HSEsol predicts that MgZnSe2 (Pmn21) has a net magnetic moment of 0.00 μB/formula unit.
hybrid DFT (HSE06) predicts that HSY (P-6m2) has a net magnetic moment of 0.00 μB per formula unit.
SOGGA gives Br4Cl2RuTl2 (C2/m) (remark: another spin order may be lower) a magnetic moment of 2.00 μB/formula unit.
HSEsol predicts that MgNi3O4 (Pm-3m) has a magnetic moment of 0.00 μB/formula unit.
DFT (r2SCAN) gives CoGa2Al6 (P-62m) a magnetic moment of 0.00 μB/formula unit.
hybrid DFT (HSE06) gives O2Ti (P6222) a total magnetic moment of 0.00 μB/formula unit.
DFT (r2SCAN) gives Cs2O2 (Immm) a total magnetic moment of 0.00 μB per formula unit.
r2SCAN+U predicts that Mn3OF8 (Cc) has a total spin moment of 11.00 μB per formula unit.
DFT (r2SCAN) predicts that Sr32NbV7N32 (P1) has a magnetic moment of 0.00 μB per formula unit.
revPBE predicts that B6Gd (Pm-3m) (remark: in its own antiferromagnetic order) has a magnetic moment of 0.00 μB/formula unit.
DFT (r2SCAN) predicts that In3PS2 (Immm) has a total spin moment of 0.00 μB/formula unit.
HSEsol predicts that L12 NiPt3 (remark: other calculations of this phase find no net moment) has a magnetic moment of 2.39 μB per formula unit.
DFT (r2SCAN) gives Al2CrS4 (P-1) a magnetic moment per formula unit of 0.00 μB.
DFT (LDA) predicts that CoNiRuTi (F-43m) (remark: another spin order may be lower) has a magnetic moment per formula unit of 2.51 μB.
DFT (r2SCAN) predicts that AlO4P (Pnma) has a magnetic moment of 0.00 μB/formula unit.
DFT (r2SCAN) gives LaCo3B2 (P6/mmm) a net magnetic moment of 0.00 μB/formula unit.